Computed values

DFT-PBEsol predicts that Hf2ZrN [Immm] has a volume of the conventional unit cell (Z = 2) of 137.6 Å³. DFT-PBE gives Sc3V2Ga4 [No. 193] a volume of the unit cell of 316.6 Å³ and a number of formula units Z of 2.